[PBEsol+DMFT] orthorhombic MoC (Cmcm): electronic specific heat coefficient Cel/T = 2.584 mJ/(mol K²) [experimental value: MoC (phase not stated): Sommerfeld coefficient 4.4 mJ/(mol K²) (nearly stoichiometric, composition closest to 1:1)]
[r2SCAN] tetragonal CaNiAuSi2 (I-4m2): hull distance = 105 meV/atom, cohesive energy (E_coh) = 4.43 eV per atom, DOS(EF) = 0.50 per eV per atom, bare electronic specific heat coefficient γ = 5.85 mJ/(mol K²), mass per unit volume = 6.89 g cm⁻³, ΔHf (incl. SOC) = -0.549 eV per atom
[r2SCAN+rVV10] Cs3LaI6 (P42/m): heat capacity at 50 K and constant volume = 191 J/(mol K), heat capacity at 100 K and constant volume = 230 J/(mol K), heat capacity at 200 K and constant volume = 244 J/(mol K), heat capacity at 298 K and constant volume = 247 J/(mol K), heat capacity at 600 K and constant volume = 249 J/(mol K), heat capacity at 1000 K and constant volume = 249 J/(mol K)
[r2SCAN+rVV10, harmonic, at constant volume] ScAsTe (P4/nmm): constant-volume heat capacity at 298 K (r2SCAN, harmonic approximation) = 71.4 J/(mol K)
[r2SCAN] Na2GdOsO6 (C2/m): hull distance = 31 meV/atom, cohesive energy (E_coh) = 5.14 eV per atom, DOS(EF) = 0.30 per eV per atom, bare electronic specific heat coefficient γ = 7.2 mJ/(mol K²), mass per unit volume = 6.28 g cm⁻³, ΔHf (incl. SOC) = -2.016 eV per atom
[r2SCAN+rVV10] rhombohedral Ba2AuN (R-3m): vibrational contribution to the entropy at 50 K = 44.8 J/(mol K), vibrational contribution to the entropy at 100 K = 90.4 J/(mol K), vibrational contribution to the entropy at 200 K = 149.6 J/(mol K), vibrational contribution to the entropy at 298 K = 187.2 J/(mol K), vibrational contribution to the entropy at 600 K = 255.6 J/(mol K), vibrational contribution to the entropy at 1000 K = 306.4 J/(mol K)
[PBEsol+DMFT] cubic RhPt3 (Pm-3m): electronic specific heat coefficient Cel/T = 20.244 mJ/(mol K²)
[r2SCAN] Sr2Pt4Ge3Si (P-4m2): hull distance = 21 meV/atom, cohesive energy (E_coh) = 5.14 eV per atom, DOS(EF) = 0.41 per eV per atom, bare electronic specific heat coefficient γ = 9.6 mJ/(mol K²), mass per unit volume = 10.3 g cm⁻³, ΔHf (incl. SOC) = -0.854 eV per atom